When Cd3Ga2 (space group P-3m1) (on the lattice of Ag3Ga2) is calculated with DFT-HSE06 (remark: without LO-TO splitting), the maximum zone-center phonon frequency (no LO-TO splitting) is 229 cm^-1. We ran r²SCAN+rVV10 on Pt2AsTe (space group R3m) and found that its resistivity–mean free path product along the worst axis is 21.5 ×10⁻¹⁶ Ω m².